DFT results

When Cu and Ge on each other's sites in La3CuGeS7 (P6_3, hexagonal) (charge: 0) is calculated with r2SCAN, the total energy change on exchanging the positions of two nearby atoms is 2.77 eV.
We ran r2SCAN on Ba and Sc on each other's sites in BaSc2Si3O10 (P2_1/m, monoclinic) (charge: 0) and found that its total energy change on exchanging the positions of two nearby atoms is 3.70 eV.
When Mo and Ni on each other's sites in MoNiP8 (P-31c) (charge: 0) is calculated with r2SCAN, the total energy change on exchanging the positions of two nearby atoms is 4.09 eV.
When Al and Cu on each other's sites in Cu2Au6Al (Fmmm, orthorhombic) (charge: 0) is calculated with r2SCAN, the total energy change on exchanging the positions of two nearby atoms is 0.07 eV.
We ran r2SCAN on Al and Ta on each other's sites in titanite-type CaAlTaO5 (charge: 0) and found that its total energy change on exchanging the positions of two nearby atoms is 1.64 eV.
When Sr and Zn on each other's sites in SrZn11 (I4_1/amd, tetragonal) (charge: 0) is calculated with r2SCAN (remark: ends as another defect, in which an exchanged atom lies far from the site that it was given), the total energy change on exchanging the positions of two nearby atoms is 3.59 eV.